When ScAlGa2O6 (space group R3) is calculated with DFT-LDA, the conventional cell volume (hexagonal axes) is 290.4 Å³, the number of atoms in the cell is 30 and the volume per atom is 9.680 Å³.

When BiMg2VO6 (space group Pnma) is calculated with r2SCAN+rVV10, the cell volume V (40 atoms) is 520.8 Å³.

We ran MACE-MPA-0 (machine-learned potential) on cubic Ti₄CO₃ (space group Pm-3m) and found that its conventional cell volume is 78.57 Å³ and its number of atoms in the cell is 8.

When Sr2IrO3 (space group Immm) is calculated with SevenNet-0 (machine-learned potential), the volume of the conventional unit cell (12 atoms) is 186.9 Å³.

When Ta3Rh3Sb4 (space group I-43d) is calculated with r2SCAN meta-GGA, the volume of the conventional unit cell is 759.6 Å³ and the number of formula units Z is 4.

When half-Heusler PtMgSb (space group F-43m) is calculated with r2SCAN meta-GGA, the volume of the unit cell (12 atoms) is 249.2 Å³ and the volume per atom is 20.77 Å³.

We ran DFT-LDA on orthorhombic Al₆AsSb₅ (space group Pmm2) and found that its unit cell volume is 332.9 Å³, its number of atoms in the cell is 12 and its volume per atom is 27.74 Å³.

We ran r2SCAN meta-GGA on rhombohedral AuMnF₆ (space group R-3) and found that its conventional cell volume (hexagonal axes, 24 atoms) is 313.0 Å³.

When cubic FeEu₂H₆ (space group Fm-3m) is calculated with MACE-MPA-0 (machine-learned potential), the cell volume is 380.4 Å³ and the number of atoms in the cell is 36.

When monoclinic HfS₃ (space group P2₁/m) is calculated with PET-OMat-S+D3(BJ) (machine-learned potential), the unit cell volume (8 atoms) is 158.4 Å³.

When tetragonal Pd₃Ni₂ (space group P4/nmm) is calculated with r2SCAN meta-GGA, the volume of the unit cell is 133.1 Å³ and the number of formula units Z is 2.

We ran r2SCAN meta-GGA on rhombohedral LuVB₂O₆ (space group R-3) and found that its unit-cell volume (hexagonal axes) is 302.4 Å³ and its number of atoms in the cell is 30.

We ran r2SCAN meta-GGA on TaWGe (space group P-62m) and found that its unit cell volume is 143.3 Å³, its number of atoms in the cell is 9 and its volume per atom is 15.92 Å³.

We ran r2SCAN meta-GGA on orthorhombic Nb₃CeO₉ (space group Pmma) and found that its unit cell volume (52 atoms) is 719.7 Å³ and its volume per atom is 13.84 Å³.

When ZnSbF6 (space group R-3) is calculated with r2SCAN meta-GGA, the unit cell volume (hexagonal axes) is 346.3 Å³ and the number of atoms in the cell is 24.

We ran HSE12 on monoclinic Ga₃As₂Sb (space group Cm) and found that its cell volume V (Z = 4) is 593.0 Å³.

We ran r2SCAN+rVV10 on Li12RhZn6 (space group R-3) and found that its volume of the conventional unit cell (hexagonal axes) is 919.4 Å³ and its number of formula units Z is 3.

We ran r2SCAN meta-GGA on monoclinic PdTeSe₄ (space group P2/m) and found that its volume of the unit cell is 144.3 Å³, its number of formula units Z is 1 and its volume per atom is 24.05 Å³.

We ran r2SCAN meta-GGA on monoclinic RbAsF₄ (space group C2) and found that its volume of the unit cell (12 atoms) is 220.6 Å³.

We ran r2SCAN+U on monoclinic Sc₂Cu₂Ge₄O₁₃ (space group P2₁/m) and found that its volume of the unit cell is 525.8 Å³ and its number of formula units Z is 2.

When CsCrSe2 (space group R-3m) is calculated with DFT-LDA, the unit cell volume (hexagonal axes, Z = 3) is 293.9 Å³.

When tetragonal Al₂NiMn (space group P4/mmm) is calculated with r2SCAN meta-GGA, the unit-cell volume (Z = 1) is 50.80 Å³.

When θ-Ni₂Si is calculated with r2SCAN meta-GGA, the cell volume V is 63.91 Å³ and the number of atoms in the cell is 6.

When monoclinic C₂N₄O₄Te₃ (space group C2/c) is calculated with rVV10, the unit cell volume is 897.8 Å³, the number of formula units Z is 4 and the volume per atom is 17.27 Å³.